Simulation summary

We ran HSE06 on BaCaFeN2 (C2/m, No. 12) and found that its theoretical energy gap is 1.7 eV.

When C5H12Cl2N2Pd (P212121, No. 19) is calculated with B3LYP, the theoretical energy gap is 4.1 eV.

We ran evGW@r²SCAN on GaIn4P3Sb2 (Imm2, No. 44) and found that its theoretical energy gap is 0.6 eV.

We ran r2SCAN on B6Ta2Ti3 (Cmmm, No. 65) and found that its theoretical energy gap is 0.0 eV.

We ran HSE06+D3(BJ) on a free-standing 2D crystal of F2H2Sn (P21, No. 4) (1-layer) and found that its theoretical energy gap is 5.3 eV.

When NaLiCeS3 (P21/m) is calculated with HSE06, the theoretical energy gap is 2.1 eV.

We ran BEEF-vdW on RbScO2 (P63/mmc) (at 4.5 GPa) and found that its theoretical energy gap is 3.6 eV.

When InNi3Te2 (I4/mmm, No. 139) is calculated with HSE06, the theoretical energy gap is 0.0 eV.

When Ag8In3Sn (R3m, No. 160) is calculated with HSE12, the theoretical energy gap is 0.0 eV.

We ran SCAN on C2N3Ru2W3 (P-6m2, No. 187) and found that its theoretical energy gap is 0.0 eV.

When Bi3NSr5 (I4/mcm, No. 140) is calculated with HSE06, the theoretical energy gap is 1.1 eV.

We ran HSE06 on AuGaYZn2 (I-4m2, No. 119) and found that its theoretical energy gap is 0.0 eV.

We ran HSE06 on the (110) surface of InIr4Y5 (P4/mmm, No. 123) (9.4 Å thick) and found that its theoretical energy gap is 0.0 eV.

We ran r2SCAN on InRh2Sn2 (Pmmn, No. 59) and found that its theoretical energy gap is 0.0 eV.

We ran PBEsol on the (010) surface of ordered Sr0.2Ca0.8S (C2/m, No. 12) (8.1 Å thick) and found that its theoretical energy gap is 2.2 eV.

We ran HSE06 on AlAu2Ti2Tl (P-4m2, No. 115) and found that its theoretical energy gap is 0.8 eV.

We ran r2SCAN on La3Pt2Zn4 (C2/m, No. 12) and found that its theoretical energy gap is 0.0 eV.

When Cl4MgSr (P2/c, No. 13) is calculated with r2SCAN, the theoretical energy gap is 5.9 eV.

We ran HSE12 on a (10-10) thin film of BaInRh2 (≈12-Å-thick layer, indices in the ordered crystal's lattice basis) and found that its theoretical energy gap is 0.0 eV.

When CH2P4 (P1, No. 1) is calculated with LDA, the theoretical energy gap is 0.8 eV.

We ran TPSSh on AlAsIn2P2 (Cm, No. 8) and found that its theoretical energy gap is 1.6 eV.

We ran r²SCAN+rVV10 on thallic chloride (TlCl3) (C2/m, No. 12) (ISPIN = 1) and found that its theoretical energy gap is 2.5 eV.

When Ruddlesden–Popper O7Sr3Ti2 (I4/mmm, No. 139) is calculated with GW (G0W0@r²SCAN), the theoretical energy gap is 3.8 eV. Experiment gives it a band gap of 3.2 eV (layered perovskite).

When GaInO8V2 (P-1, No. 2) (m/n superlattice, m = 2, n = 2) is calculated with r²SCAN0, the theoretical energy gap is 4.3 eV.